DFT results

CuCsS (space group Cmcm, No. 63); MS-PBEl; unit cell volume (12 atoms) 476.6 Å³; volume per atom 39.72 Å³
Al$_2$CeN$_3$ (space group Cmc2$_1$, No. 36); DFT (r2SCAN); unit cell volume (24 atoms) 312.0 Å³; volume per atom 13.00 Å³
FeMnY$_2$O$_6$ (space group P-6m2, No. 187); PET-OMat-S (machine-learned potential) (remark: not the ground state); unit cell volume 129.1 Å³; number of atoms in the cell 10
AcICl$_3$ (space group P-1, No. 2); r²SCAN+rVV10; conventional cell volume 305.9 Å³; number of formula units Z 2